First-principles data

[r²SCAN+rVV10] tin(IV) fluoride (I4/mmm): magnetic moment = 0.00 μB/formula unit
[r²SCAN+rVV10] GaAl3N4 (Cm): magnetic moment = 0.00 μB/formula unit
[r²SCAN+U] mullite-type BiMn2O5 (remark: in its own antiferromagnetic order): magnetic moment = 0.00 μB/formula unit
[LDA] FePdRhGe (F-43m) (remark: another spin order may be lower): magnetic moment = 3.19 μB/formula unit
[r2SCAN] CoNi6Cu2 (P-6m2): magnetic moment = 5.82 μB/formula unit
[r²SCAN+U] CuRu3O12 (R3c): magnetic moment = 1.00 μB/formula unit
[r²SCANh] Be4In5Ir3S16 (P-1): magnetic moment = 0.00 μB/formula unit
[TPSS] ZrCrN2 (P4/mmm) (remark: another spin order may be lower): magnetic moment = 2.92 μB/formula unit
[r2SCAN] Fe3CuAl4 (I4/mmm): magnetic moment = 1.95 μB/formula unit
[HSE06] D022 VNi3 (I4/mmm): magnetic moment = 0.00 μB/formula unit
[r2SCAN] B1 lead selenide: magnetic moment = 0.00 μB/formula unit
[r2SCAN] ScZr2TaPbC3 (P63mc): magnetic moment = 0.00 μB/formula unit